Bi2GaLa (space group P4/mmm) was studied in r²SCAN+rVV10, where its average volume of lanthanum atoms by Bader partitioning equals 23.3 Å^3, its average volume of gallium atoms by Bader partitioning equals 24.1 Å^3 and its average volume of bismuth atoms by Bader partitioning equals 32.5 Å^3.
Within r2SCAN, ZnRh2Ca3 (space group R-3c) is found to have an average volume of calcium atoms by Bader partitioning of 15.6 Å^3, an average volume of rhodium atoms by Bader partitioning of 35.6 Å^3 and an average volume of zinc atoms by Bader partitioning of 26.8 Å^3.
YNiSn2 (space group Pnma) was studied in r2SCAN, where its average volume of yttrium atoms by Bader partitioning equals 16.5 Å^3, its average volume of nickel atoms by Bader partitioning equals 16.9 Å^3 and its average volume of tin atoms by Bader partitioning equals 26.6 Å^3.
Y4Ge3S12 (space group R3c) was studied in r2SCAN, where its average volume of yttrium atoms by Bader partitioning equals 14.9 Å^3, its average volume of germanium atoms by Bader partitioning equals 12.0 Å^3 and its average volume of sulfur atoms by Bader partitioning equals 26.4 Å^3.
ZnY4SeS2 (space group P2/m) was studied in r2SCAN, where its average volume of yttrium atoms by Bader partitioning equals 16.1 Å^3, its average volume of zinc atoms by Bader partitioning equals 31.2 Å^3, its average volume of selenium atoms by Bader partitioning equals 31.0 Å^3 and its average volume of sulfur atoms by Bader partitioning equals 28.0 Å^3.
Within r2SCAN, Ca2Rh2Sn (space group C2/c) is found to have an average volume of calcium atoms by Bader partitioning of 14.3 Å^3, an average volume of rhodium atoms by Bader partitioning of 27.4 Å^3 and an average volume of tin atoms by Bader partitioning of 27.2 Å^3.
Within r²SCAN+rVV10, Rb3LiNp2S6 (space group C2/m) is found to have an average volume of rubidium atoms by Bader partitioning of 27.2 Å^3, an average volume of lithium atoms by Bader partitioning of 4.3 Å^3, an average volume of neptunium atoms by Bader partitioning of 19.3 Å^3 and an average volume of sulfur atoms by Bader partitioning of 33.1 Å^3.
W2Ta (space group C2/m) was studied in r2SCAN, where its average volume of tantalum atoms by Bader partitioning equals 14.9 Å^3 and its average volume of tungsten atoms by Bader partitioning equals 17.2 Å^3.